DFT results

Al3 Cu1 (space group C2/m); PET-MAD-S 1.6 (machine-learned potential); volume of the conventional unit cell (Z = 2) 116.8 Å³
Ba4 O8 Sn1 W1 (space group P4/mmm); DFT (PBEsol); cell volume V 219.2 Å³; number of formula units Z 1
Fe2 Sc6 Te1 (space group Immm); r2SCAN meta-GGA; unit-cell volume 760.3 Å³; number of formula units Z 4; volume per atom 21.12 Å³
Ba2 Ni1 O6 Tc1 (space group Fm3̄m); HSE06 hybrid DFT; conventional cell volume (Z = 4) 515.6 Å³; volume per atom 12.89 Å³
In1 Mn7 N2 (space group P4/mmm); r2SCAN meta-GGA; cell volume V (Z = 1) 130.3 Å³
B2 Ba1 Na4 O30 Si10 Ti2 (space group P1̄); r2SCAN meta-GGA; unit-cell volume 592.4 Å³; number of atoms in the cell 49
Fe₂O(BO₃) warwickite (space group P2₁/c); r2SCAN+U; cell volume V (Z = 4) 278.9 Å³; volume per atom 9.960 Å³
chalcopyrite LiGaTe₂; r2SCANh; unit cell volume 478.9 Å³; number of atoms in the cell 16
Ag1 Ga1 O1 S1 (space group P2₁/c); r2SCAN meta-GGA; unit cell volume 293.3 Å³; number of atoms in the cell 16
C15 ZrFe₂ (space group Fd3̄m); r2SCAN meta-GGA; volume of the unit cell (24 atoms) 356.6 Å³
Ag2 Ga1 Sn1 Sr1 (space group C2); DFT (PBEsol) (remark: doubtful: it relaxed to a cell whose proportions differ from the given one's by over 8%); cell volume (Z = 2) 227.6 Å³
K2 Li1 Sb1 (space group Cmcm); DFT (PBEsol); unit cell volume (Z = 4) 554.6 Å³
Al1 H4 Na1 (space group Cmcm); DFT-LDA; unit cell volume (24 atoms) 285.1 Å³
Fe3 Mn8 Nb1 (space group P3m1); r2SCAN meta-GGA (remark: doubtful: it relaxed to a cell whose proportions differ from the given one's by over 8%); volume of the unit cell 165.0 Å³; number of formula units Z 1
Al3 Cu2 Ni1 Zr3 (space group P6̄2m); EAM (force field); unit cell volume 148.1 Å³; number of formula units Z 1
Cu2 Hg1 S4 Sb1 (space group Fmm2); r2SCAN meta-GGA; volume of the conventional unit cell (32 atoms) 704.0 Å³
Si2 Ta2 Ti1 Zr1 (space group I4mm); MACE-MPA-0 (machine-learned potential); cell volume (12 atoms) 209.0 Å³
W2MoO9 (space group P4/mmm); DFT (PBEsol); volume of the conventional unit cell (12 atoms) 165.4 Å³
Al1 O2 Se2 V1 (space group P6̄m2); PBE+D3(BJ); unit-cell volume (6 atoms) 87.43 Å³; volume per atom 14.57 Å³
Bi1 Mg2 (space group P6/mmm); r2SCAN meta-GGA; unit cell volume 77.74 Å³; number of atoms in the cell 3
Al2 Dy3 Ni6 (space group Im3̄m); DFT (PBE); cell volume 703.6 Å³; number of atoms in the cell 44; volume per atom 15.99 Å³
Hf1 O1 (space group P6̄2m); r2SCAN meta-GGA; unit cell volume 74.63 Å³; number of formula units Z 3
In5 P4 Sb1 (space group I4̄); HISS; cell volume V 535.8 Å³; number of formula units Z 2
Ce1 Ir1 Mn1 Si2 (space group I4̄m2); r2SCAN meta-GGA; unit cell volume 170.5 Å³; number of atoms in the cell 10